Computed values

PBEsol gives Co$_{2}$Fe$_{3}$ (space group P4/mmm, tetragonal) a net magnetic moment μ of 2.3 μB/atom.
r2SCAN gives Y2PtO5 (space group C2/m) a net magnetic moment μ of 0.0 μB/atom.
r2SCAN gives Ba4Sr5Ca3 (space group P-1) a net magnetic moment μ of 0.0 μB/atom.
r2SCAN gives BiGa$_{5}$Ge$_{2}$ (space group Cm, monoclinic) a net magnetic moment μ of 0.0 μB/atom.
r2SCAN predicts that KO$_{3}$Ru (space group R-3, rhombohedral) has a net magnetic moment μ of 0.0 μB/atom.
HISS predicts that Au$_{2}$ReTi$_{3}$ (space group P4/mmm, tetragonal) has a net magnetic moment μ of 0.2 μB/atom.
HSE06+D3 gives TlAu2GaS4 (space group I-4) a net magnetic moment μ of 0.0 μB/atom.
PBEsol predicts that AsRhV (space group Pnma, orthorhombic) has a net magnetic moment μ of 0.3 μB/atom.
r²SCAN+U predicts that Co2GeO5 (space group Pnnm) has a net magnetic moment μ of 0.2 μB/atom.
r2SCAN gives MnCoPdAl (space group F-43m) a net magnetic moment μ of 1.3 μB/atom.
r2SCAN predicts that NiO$_{12}$Re$_{2}$Sr$_{4}$ (space group R-3m, rhombohedral) (remark: the magnetic order is undecided) has a net magnetic moment μ of 0.0 μB/atom.
r²SCAN+rVV10 predicts that ordered Mg$_{1.5}$Hg$_{0.5}$MnSe$_{3}$ (space group P3m1, trigonal) (cell parameters taken from Mg$_{3}$Mn$_{2}$HgS$_{6}$) has a net magnetic moment μ of 0.8 μB/atom.
r2SCAN gives Mn$_{9}$NbZr$_{2}$ (space group R-3m, rhombohedral) a net magnetic moment μ of 0.0 μB/atom.
HSE06 predicts that CoRu$_{3}$TaTi$_{3}$ (space group P4mm, tetragonal) has a net magnetic moment μ of 0.2 μB/atom.
vdW-DF3-opt2 gives OSb$_{2}$Se$_{2}$ (space group C2/m, monoclinic) a net magnetic moment μ of 0.0 μB/atom.
HSEsol gives Al$_{2}$GeTe (space group P-4m2, tetragonal) a net magnetic moment μ of 0.0 μB/atom.
BLYP+D3(BJ) gives CuGe$_{2}$O$_{5}$ (space group P-1, triclinic) a net magnetic moment μ of 0.1 μB/atom.
r2SCAN predicts that a (101) film of Fe6Co2N (about 8 Å thick (on the ordered crystal's own axes), with Cu for the outermost Co) has a net magnetic moment μ of 2.1 μB/atom.
r2SCAN gives Na3Ca2RhO6 (space group C2/m) a net magnetic moment μ of 0.0 μB/atom.
r²SCAN+rVV10 gives MnTe$_{2}$ (manganese ditelluride) (space group R-3m, rhombohedral) a net magnetic moment μ of 1.0 μB/atom.
r2SCAN gives Rb3WH7 (space group Fmm2) a net magnetic moment μ of 0.0 μB/atom.
r2SCAN gives Ga$_{2}$SY$_{4}$ (space group C2/m, monoclinic) a net magnetic moment μ of 0.0 μB/atom.
PBEsol predicts that Au$_{3}$CoNi$_{4}$ (space group Cmmm, orthorhombic) has a net magnetic moment μ of 0.5 μB/atom.
HSE06 gives Mg5Al2Te8 (space group I-4m2) a net magnetic moment μ of 0.0 μB/atom.
HSE06+D3 predicts that K3P (space group P63/mmc) has a net magnetic moment μ of 0.0 μB/atom.
r²SCAN+U predicts that CoO$_{12}$V$_{5}$ (space group P1, triclinic) has a net magnetic moment μ of 0.3 μB/atom.
r2SCAN predicts that Ni2Sn (space group P4/nmm) has a net magnetic moment μ of 0.0 μB/atom.
r2SCAN predicts that ErFe6Ge6 (space group P6/mmm) (remark: 4f moments left out) has a net magnetic moment μ of 0.0 μB/atom.
r2SCAN predicts that Cu$_{2}$NiSr$_{3}$ (space group P-3m1, trigonal) (remark: the magnetic order is undecided) has a net magnetic moment μ of 0.0 μB/atom.
r²SCAN+rVV10 gives C19H13CoNO5 (space group No. 15) a net magnetic moment μ of 0.0 μB/atom.
r2SCAN gives MnPd2Pt9 (space group P4/mmm) a net magnetic moment μ of 0.4 μB/atom.
r²SCAN+rVV10 gives ScTaC (space group Pmmn) a net magnetic moment μ of 0.0 μB/atom.